compound; space group; theory; remark; energy of formation [eV per atom]
monoclinic KEuW₂O₈; C2/c; DFT (r2SCAN); -; -2.6
orthorhombic Sc₄NiPt₃; Pmmm; DFT (r2SCAN); -; -1.1
Pt4AgTi4Cu; Pmm2; hybrid DFT (HSE06); -; -0.7
hexagonal Sc₂NS; P6₃/mmc; DFT (r2SCAN); -; -2.1
AgCoAsO4; I-4; r2SCAN+U; -; -1.2
SrAuS2; C2/m; DFT (r2SCAN); -; -1.3
Sc4Ir2In5; P2/m; DFT (r2SCAN); -; -0.7
Sc3CF3; R-3; r2SCAN+D3(BJ); -; -2.7
tetragonal Mg₃₀CrVO₃₂; P4/mmm; r2SCAN+U; -; -3.0
monoclinic La₂Co₂Ga₂C; C2/m; DFT (r2SCAN); -; -0.4
tetragonal ThCoSiC; P4/nmm; DFT (r2SCAN); -; -0.6
monoclinic CaCu₄P₂; P2₁/c; DFT (r2SCAN); -; -0.5
tetragonal VMnFe; P4/nmm; LAK; doubtful; -0.1
tetragonal EuSe₂; I4/mcm; optB88-vdW; -; -1.4
orthorhombic Hg₂Cd₃Se₄Te; Imm2; hybrid DFT (HSE06); -; -0.5
AgGeNbO5; C2/c; DFT (r2SCAN); -; -2.0